{"compound": "GaIn2O6Sc", "space_group": "No. 146", "method": "DFT (PBEsol)", "conventional cell volume (hexagonal axes, 30 atoms) [Å³]": 350.9}
{"compound": "Ca3LaSi8", "space_group": "P-4m2", "method": "DFT (PBE)", "conventional cell volume [Å³]": 253.1, "number of formula units Z": 1}
{"compound": "CdN2Si", "space_group": "No. 122", "method": "BEEF-vdW", "conventional cell volume [Å³]": 194.6, "number of formula units Z": 4, "volume per atom [Å³]": 12.16}
{"compound": "TiWPtAl", "space_group": "P4mm", "method": "DFT (PBEsol)", "conventional cell volume (4 atoms) [Å³]": 60.20, "volume per atom [Å³]": 15.05}
{"compound": "Au8Ti", "space_group": "No. 139", "method": "DFT (PBEsol)", "conventional cell volume [Å³]": 303.1, "number of atoms in the cell": 18, "volume per atom [Å³]": 16.84}
{"compound": "Al2GaInN4", "space_group": "No. 82", "method": "PET-OMat-S (machine-learned potential)", "conventional cell volume [Å³]": 193.7, "number of formula units Z": 2}
{"compound": "Al3GaO6", "space_group": "No. 148", "method": "DFT (PBEsol)", "conventional cell volume (hexagonal axes) [Å³]": 283.0, "number of formula units Z": 3}
{"compound": "BeMg3N2O", "space_group": "No. 123", "method": "PBEsol+U", "conventional cell volume (Z = 1) [Å³]": 71.52}